{"compound": "Sc2Ni3Zn2", "space_group": "R-3m", "method": "r2SCAN", "average Bader charge of Sc [e]": 1.51, "average Bader charge of Ni [e]": -0.92, "average Bader charge of Zn [e]": -0.12}
{"compound": "monoclinic O11Sm2Te4", "space_group": "No. 15", "method": "r2SCAN", "average Bader charge of Sm [e]": 2.30, "average Bader charge of Te [e]": 2.35, "average Bader charge of O [e]": -1.27}
{"compound": "rhombohedral F12K2LiRh3", "space_group": "No. 166", "method": "r2SCAN", "average Bader charge of K [e]": 0.94, "average Bader charge of Li [e]": 0.92, "average Bader charge of Rh [e]": 1.68, "average Bader charge of F [e]": -0.65}
{"compound": "orthorhombic BaPbSe2", "space_group": "No. 25", "method": "r²SCAN+rVV10", "average Bader charge of Ba [e]": 1.43, "average Bader charge of Pb [e]": 0.91, "average Bader charge of Se [e]": -1.17}
{"compound": "triclinic Co5MgO28P8", "space_group": "No. 2", "method": "r²SCAN+U", "average Bader charge of Mg [e]": 1.79, "average Bader charge of Co [e]": 1.77, "average Bader charge of P [e]": 3.88, "average Bader charge of O [e]": -1.49}
{"compound": "TaNb2Te6", "space_group": "C2/m", "method": "r²SCAN+rVV10", "average Bader charge of Ta [e]": 1.10, "average Bader charge of Nb [e]": 1.18, "average Bader charge of Te [e]": -0.58}
{"compound": "triclinic C18H10Cl2N4O4", "space_group": "No. 2", "method": "r²SCAN+rVV10", "average Bader charge of C [e]": 0.50, "average Bader charge of H [e]": 0.11, "average Bader charge of O [e]": -1.14, "average Bader charge of N [e]": -1.28, "average Bader charge of Cl [e]": -0.24}
{"compound": "orthorhombic Ir3V", "space_group": "No. 59", "method": "r2SCAN", "average Bader charge of V [e]": 1.37, "average Bader charge of Ir [e]": -0.46}
{"compound": "cubic BiZr7", "space_group": "No. 225", "method": "r2SCAN", "average Bader charge of Zr [e]": 0.21, "average Bader charge of Bi [e]": -1.46}
{"compound": "orthorhombic Cu2La2Si", "space_group": "No. 65", "method": "r2SCAN", "average Bader charge of La [e]": 1.34, "average Bader charge of Cu [e]": -0.68, "average Bader charge of Si [e]": -1.31}
{"compound": "trigonal CoF6NiSr", "space_group": "No. 163", "method": "r²SCAN+U", "average Bader charge of Sr [e]": 1.75, "average Bader charge of Ni [e]": 1.49, "average Bader charge of Co [e]": 1.54, "average Bader charge of F [e]": -0.80}
{"compound": "Y4ZnGe3", "space_group": "Pmm2", "method": "r2SCAN", "average Bader charge of Y [e]": 1.55, "average Bader charge of Zn [e]": -1.28, "average Bader charge of Ge [e]": -1.64}
{"compound": "triclinic BaCaCl8Sn2", "space_group": "No. 2", "method": "r²SCAN+rVV10", "average Bader charge of Ba [e]": 1.63, "average Bader charge of Ca [e]": 1.61, "average Bader charge of Sn [e]": 1.35, "average Bader charge of Cl [e]": -0.74}
{"compound": "CeAg2ZnF8", "space_group": "P-1", "method": "r2SCAN", "average Bader charge of Ag [e]": 0.85, "average Bader charge of Ce [e]": 2.64, "average Bader charge of Zn [e]": 1.51, "average Bader charge of F [e]": -0.73}
{"compound": "CuMnGaO4", "space_group": "P4122", "method": "r²SCAN+U", "average Bader charge of Cu [e]": 0.86, "average Bader charge of Mn [e]": 1.94, "average Bader charge of Ga [e]": 1.98, "average Bader charge of O [e]": -1.20}
{"compound": "cubic Ba2CrO6Y", "space_group": "No. 225", "method": "r²SCAN+U", "average Bader charge of Ba [e]": 1.58, "average Bader charge of Y [e]": 2.17, "average Bader charge of Cr [e]": 2.23, "average Bader charge of O [e]": -1.26}